Computed values

## ZrTiMn3Ni in R3
DFT (r2SCAN) results
formation energy: -0.2 eV per atom

## SmZnTl in P63/mmc, (20-23) surface, ending in Zn over Sm and, on the other side, ending in Tl over Sm
DFT (r2SCAN) results
mean surface energy: 1.03 J/m²
mean tensile surface stress averaged over directions: 0.8 N/m

## Y3O4Br in Cmcm
DFT (r2SCAN) results
isochoric specific heat at 298 K: 0.401 J/(g K)

## LaScRhSi2 in I-4m2, neutral Rh-on-Sc antisite, 25-atom cell
AM05 results
density of states within about 0.4 eV of the Fermi level: 0.446 states/eV per atom

## tetragonal CdPa4O10 in I4/m
DFT (r2SCAN) results
plasma frequency: 0.73 eV
rms Fermi velocity: 0.89 ×10⁵ m/s
resistivity times mean free path: 91.7 ×10⁻¹⁶ Ω m²
lowest plasma frequency: 0.59 eV
highest plasma frequency: 0.79 eV
resistivity times mean free path along best axis: 77.7 ×10⁻¹⁶ Ω m²

## tetragonal Ca5Bi3F in I4/mcm
r2SCAN+rVV10 results
rms displacement along one axis at 0 K (Ca): 0.057 Å
rms displacement along one axis at 0 K (Bi): 0.036 Å
rms displacement along one axis at 0 K (F): 0.064 Å

## SrSb2 in P21/m
r2SCAN with spin–orbit coupling results
remark: The undoped crystal's own electrons and holes change the coefficient by 10 μV/K or more up to 10¹⁹ per cm³ at 300 K, up to 10²⁰ at 600 K and up to 10²⁰ at 900 K, and the second set's often at heavier doping and lower temperature too. Those values, of which some even have their sign reversed, hang on the gap, and on giving electrons and holes the same relaxation time. r2SCAN usually makes a gap too narrow. HSE06 gives these bands a gap of 0.07 eV
undoped conductivity over relaxation time (best conducting, 300 K): 2.2 ×10¹⁸ per Ω m s
undoped conductivity over relaxation time (best conducting, 600 K): 9.6 ×10¹⁸ per Ω m s
undoped conductivity over relaxation time (best conducting, 900 K): 21 ×10¹⁸ per Ω m s
undoped conductivity over relaxation time (second, 300 K): 1.6 ×10¹⁸ per Ω m s
undoped conductivity over relaxation time (second, 600 K): 8.0 ×10¹⁸ per Ω m s
undoped conductivity over relaxation time (second, 900 K): 17 ×10¹⁸ per Ω m s

## ScInF4 in C2/c
DFT (r2SCAN) results
volume: 16 Å³ per atom

## tetragonal La3Ag4P4O2 in I4/mmm
DFT (r2SCAN) results
electrons per atom (filled shells, P 3p): 3.8
band centre from the Fermi level (filled shells, P 3p): -3.12 eV
electrons per atom (filled shells, O 2p): 4.7
band centre from the Fermi level (filled shells, O 2p): -3.37 eV

## La2AgZn3 in Cm
AM05 results
density of states within about 0.2 eV of the Fermi level: 0.859 states/eV per atom

## cubic Ca4IrGa12 in Im-3m
DFT (r2SCAN) results
field gradient Vzz (Ca): 1.61 ×10²¹ V/m²
field gradient's asymmetry (Ca): 0.00
quadrupole coupling size (Ca): 1.58 MHz
highest NQR line (Ca): 0.339 MHz
field gradient Vzz (Ir): 0.00 ×10²¹ V/m²

## monoclinic KCo(SO4)2 in C2/m
r2SCAN+U results
mean Bader basin volume (K): 20.0 Å³
mean Bader basin volume (Co): 7.5 Å³
mean Bader basin volume (S): 3.5 Å³
mean Bader basin volume (O): 15.3 Å³

## Sc2Mo3O12 in Pbcn, electrons
r2SCAN with spin–orbit coupling results
highest power factor over relaxation time (300 K): 8.5 ×10¹⁰ W/(m K² s)
highest power factor over relaxation time (600 K): 13 ×10¹⁰ W/(m K² s)
highest power factor over relaxation time (900 K): 14 ×10¹⁰ W/(m K² s)

## double perovskite strontium aluminum niobate, +1.5% isotropic strain within the (001) plane
hybrid DFT (HSE06) results
mean electron effective mass: 0.90 electron masses

## Sn5Se4 in P21/c, (001) surface, ending in Sn over Se, from the bulk band edges
hybrid DFT (HSE06) results
surface ionization energy: 4.9 eV

## monoclinic gold monosulfide in C2/m
r2SCAN+rVV10 results
shear modulus: 12.9 GPa
Young's modulus: 34.4 GPa
Poisson ratio: 0.33
density: 8.82 g/cm³
hydrostatic bulk modulus: 28.1 GPa
universal anisotropy index: 4.8